r2SCAN meta-GGA gives LiPdH2 [P4/mmm] a unit cell volume of 31.24 Å³ and a number of formula units Z of 1.
r²SCAN+rVV10 gives hexagonal ScWP₂ [P6₃mc, hexagonal] a unit cell volume of 525.1 Å³, a number of formula units Z of 8 and a volume per atom of 16.41 Å³.
DFT (PBEsol) predicts that trigonal YScInN₃ [P3m1, trigonal] has a unit cell volume (6 atoms) of 75.59 Å³.
DFT (PBEsol) gives monoclinic BaSrGa₂F₁₀ [C2, monoclinic] a unit cell volume of 465.9 Å³ and a number of formula units Z of 2.
r²SCAN+U predicts that orthorhombic YCrNbO₆ [Pmn2₁, orthorhombic] has a unit cell volume of 411.5 Å³ and a number of formula units Z of 4.
DFT-LDA gives trigonal GaAlN₂ [P3m1, trigonal] a unit cell volume of 42.77 Å³ and a number of formula units Z of 1.
r2SCAN meta-GGA gives orthorhombic ZrTa₂C₃ [Immm, orthorhombic] a unit cell volume (Z = 2) of 140.0 Å³ and a volume per atom of 11.67 Å³.
r²SCAN+rVV10 gives SrCaPbCl6 [P42nm] a unit cell volume of 562.5 Å³ and a number of atoms in the cell of 18.
DFT (PBE) gives cubic CaTiO3 [Pm-3m] a unit cell volume of 58.67 Å³ and a number of formula units Z of 1.
MACE-MPA-0 (machine-learned potential) gives monoclinic BaBiO3 [C2/m] a unit cell volume (20 atoms) of 343.9 Å³.
DFT (PBEsol) gives tetragonal Mg₂Zr₂Hg [I4/mmm, tetragonal] a unit cell volume (10 atoms) of 213.1 Å³ and a volume per atom of 21.31 Å³.
PET-OMAD-S (machine-learned potential) predicts that orthorhombic WTiO₄ [Cmmm, orthorhombic] has a unit cell volume (12 atoms) of 128.8 Å³.
r2SCAN meta-GGA gives trigonal HgAs₂ [P3̄m1, trigonal] a unit cell volume of 85.20 Å³ and a number of atoms in the cell of 3.
PET-OMat-S (machine-learned potential) predicts that rhombohedral SnSi [R3m, rhombohedral] has a unit cell volume (hexagonal axes, 30 atoms) of 831.7 Å³.
r²SCAN+rVV10 predicts that monoclinic C₂₂H₂₈F₂O₉ [C2, monoclinic] has a unit cell volume of 1088 Å³ and a number of formula units Z of 2.
r2SCAN meta-GGA gives monoclinic Cu₂TaO₄ [Cc, monoclinic] a unit cell volume of 1344 Å³ and a number of atoms in the cell of 112.